rev-vdW-DF2 run on Hf2PtSe3Te3 in No. 8 finished: conventional cell volume = 472.9 Å³, number of formula units Z = 2
DFT-PBEsol run on Sr2Pd3AuGe4 in No. 21 finished: conventional cell volume = 395.9 Å³, number of atoms in the cell = 20
SevenNet-l3i5 (machine-learned potential) run on MgZnSi2O6 in No. 15 finished: conventional cell volume = 456.6 Å³, number of formula units Z = 4
DFT-PBEsol run on NaLiAsPN4 in No. 82 finished: conventional cell volume (Z = 2) = 174.8 Å³
DFT-PBEsol run on La6Sb2Se3S in C2 finished: conventional cell volume = 694.1 Å³, number of atoms in the cell = 24
r²SCAN+SOC run on LaRh2Zn4 in I4/mmm finished: conventional cell volume (14 atoms) = 228.4 Å³, volume per atom = 16.31 Å³
SCAN+rVV10 run on 3R-TaSe2 in R3m finished: conventional cell volume (hexagonal axes, Z = 3) = 198.5 Å³, volume per atom = 22.05 Å³
r²SCAN+rVV10 run on tetragonal GeS2 in No. 122 finished: conventional cell volume (Z = 4) = 279.6 Å³
DFT (LDA) run on Ba in No. 229 finished: conventional cell volume (2 atoms) = 108.6 Å³
DFT (r2SCAN) run on SnGe5Si in No. 166 finished: conventional cell volume (hexagonal axes) = 958.9 Å³, number of formula units Z = 6
r²SCAN+rVV10 run on Se in No. 12 finished: conventional cell volume (6 atoms) = 135.3 Å³
DFT-PBEsol run on Ta2O5 in No. 65 finished: conventional cell volume = 193.2 Å³, number of formula units Z = 2
DFT (r2SCAN) run on Ni4Zn3Si in No. 123 finished: conventional cell volume = 91.36 Å³, number of formula units Z = 1
r²SCAN-L run on BaPtN in No. 131 finished: conventional cell volume (Z = 2) = 126.6 Å³, volume per atom = 21.11 Å³
DFT-PBEsol run on Si2GeSn in No. 156 finished: conventional cell volume (4 atoms) = 95.54 Å³
DFT-PBEsol run on MgIr2O6 in No. 65 finished: conventional cell volume = 382.9 Å³, number of atoms in the cell = 36
r²SCAN+D4 run on Cs3PS3 in R3m finished: conventional cell volume (hexagonal axes) = 706.0 Å³, number of formula units Z = 3, volume per atom = 33.62 Å³
DFT (r2SCAN) run on MgZn2PBr3 in No. 6 finished: conventional cell volume = 190.4 Å³, number of atoms in the cell = 7
SCAN run on C15 HfW2 in Fd-3m finished: conventional cell volume = 426.6 Å³, number of formula units Z = 8, volume per atom = 17.78 Å³
DFT (r2SCAN) run on Pd2AuGa8 in No. 12 finished: conventional cell volume (Z = 2) = 361.9 Å³, volume per atom = 16.45 Å³
DFT (r2SCAN) run on Rh2IrPd in No. 166 finished: conventional cell volume (hexagonal axes, Z = 3) = 169.6 Å³, volume per atom = 14.13 Å³
r²SCAN+rVV10 run on Sc3AuO in I4/mcm finished: conventional cell volume (Z = 4) = 328.4 Å³, volume per atom = 16.42 Å³
DFT-PBEsol run on Ta2Br in No. 12 finished: conventional cell volume (Z = 2) = 111.4 Å³
DFT (r2SCAN) run on LaCuGe in No. 194 finished: conventional cell volume = 132.0 Å³, number of formula units Z = 2, volume per atom = 22.00 Å³
r²SCAN-L run on CsHO in No. 36 finished: conventional cell volume = 219.9 Å³, number of atoms in the cell = 12, volume per atom = 18.33 Å³
DFT (r2SCAN) run on ZrTiO4 in I41/a finished: conventional cell volume (24 atoms) = 258.0 Å³
SCAN run on ScIn3O6 in No. 7 finished: conventional cell volume = 241.7 Å³, number of formula units Z = 2
MACE-MPA-0 (machine-learned potential) run on CdHg2ZnTeS3 in No. 38 finished: conventional cell volume (16 atoms) = 439.3 Å³, volume per atom = 27.46 Å³
DFT-PBEsol run on Ti3TaNb2Ru6 in No. 164 finished: conventional cell volume = 178.0 Å³, number of atoms in the cell = 12
r²SCAN+D3(BJ)-ATM run on BaSr3Pd in No. 107 finished: conventional cell volume = 468.6 Å³, number of atoms in the cell = 10
DFT (r2SCAN) run on SrMg2Ga2N4 in No. 8 finished: conventional cell volume (18 atoms) = 230.9 Å³
HISS run on Hf4NbMoC6 in No. 12 finished: conventional cell volume (24 atoms) = 280.0 Å³